Calculated properties

With HSE06 with spin–orbit coupling, we obtain for the GaAs/GaP0.3125As0.6875 interface, pseudomorphic on GaP0.3125As0.6875(001) a conduction band offset Ec(GaAs0.6875P0.3125) − Ec(GaAs) of 0.158 eV, a valence band offset Ev(GaAs) − Ev(GaAs0.6875P0.3125) of 0.185 eV, a computed bandgap of GaAs of 1.373 eV and a computed bandgap of GaP0.3125As0.6875 of 1.716 eV.

With HSE06 with spin–orbit coupling, we obtain for the Ga0.9375In0.0625Sb/Ga0.5625Al0.4375Sb interface, pseudomorphic on AlSb(001) a conduction band offset Ec(Al0.4375Ga0.5625Sb) − Ec(In0.0625Ga0.9375Sb) of 0.448 eV, a valence band offset Ev(In0.0625Ga0.9375Sb) − Ev(Al0.4375Ga0.5625Sb) of 0.211 eV, a computed bandgap of Ga0.9375In0.0625Sb of 0.420 eV and a computed bandgap of Ga0.5625Al0.4375Sb of 1.08 eV.